| Formula | Symmetry | Theory | Bulk modulus B [GPa] | experiment |
|---|---|---|---|---|
| S | P3221 | r²SCAN+D4 | 17 | S (Fddd): bulk modulus = 7.61 GPa (298 K) |
| Mg2NiTa2O8 | C2/c | r²SCAN+U | 160 | - |
| K3La(AsO4)2 | P21 | DFT-r2SCAN | 50 | - |
| Gd2ZnTiO6 | P21/c | DFT-r2SCAN | 183 | - |
| MgTiRh | P4/nmm | DFT-r2SCAN | 99 | - |
| HfIrGe | Pnma | DFT-r2SCAN | 211 | - |
| FeCo4ZnGa2 | P4/mmm | DFT-PBEsol | 206 | - |
| Cu3MnO6 | P21/c | r²SCAN+U | 157 | - |